Calculated properties

1. SrAu3 [Pmmm]: r²SCAN DOS at E_F with SOC 0.25 per eV per atom
2. SbPS4 [P-1], Co on Sb's site, site 2i at 0.41 0.48 0.84, in the growth that favours it most: r2SCAN+rVV10 with HSE06 band edges (remark: further charges may be stable) formation energy (charge 0, Fermi level at VBM) 0.90 eV, formation energy (charge -1, Fermi level at VBM) 2.08 eV, formation energy (charge -2, Fermi level at VBM) 5.04 eV
3. LiOH [P4/nmm]: r²SCAN atomisation energy per atom 3.88 eV/atom; vs experiment: cohesive energy 1111.1 kJ/mol (298 K)
4. Ag2MgGaF7 [Imma], neutral V_F defect, Wyck. 8h, x/a = 0, y/b = 0.09, z/c = 0.28, F-rich chemical potentials: r²SCAN E_f 4.24 eV
5. layered LiMoO2 [R-3m]: GGA-PBEsol incompressibility 180 GPa
6. YScO3 [P63cm]: r²SCAN rms atomic displacement of yttrium per Cartesian direction at 0 K 0.035 Å, rms atomic displacement of scandium per Cartesian direction at 0 K 0.039 Å, rms atomic displacement of oxygen per Cartesian direction at 0 K 0.054 Å
7. monoclinic ZrO2 [P21/c], La on Zr's site next to La on Zr's site: r²SCAN (remark: the host may rearrange around La_Zr–La_Zr(+2)) metastable (+2/+1) defect level above the top of the valence band -0.28 eV
8. Y5Au [C2/m]: r²SCAN C11 88.6 GPa, C12 28.5 GPa, C13 22.7 GPa, C22 97.8 GPa, C23 31.8 GPa, C33 68.0 GPa
9. Li2NbPO6 [R-3]: PBEsol+DMFT maximum dynamically screened moment of a d shell in the paramagnetic state 0.000 μB, largest instantaneous d-shell magnetic moment 1.398 μB
10. ferrosilite (FeSiO3) [Pbca]: HSE06+D3 (remark: D3 may have made this false) calculated lowest direct bandgap 3.27 eV
11. BaIn2Sb2 [P63/mmc]: r2SCAN+rVV10 mean net atomic charge of Ba from Bader analysis 1.29 e, mean net atomic charge of In from Bader analysis 0.38 e, mean net atomic charge of Sb from Bader analysis -1.03 e
12. MnPt [P4/mmm], molybdenum dissolved at low concentration: r²SCAN (remark: it replaces Mn) solution energy E_sol at solute saturation 0.68 eV, volume change 2.6 Å³ per solute atom, solute magnetic moment 1.8 μB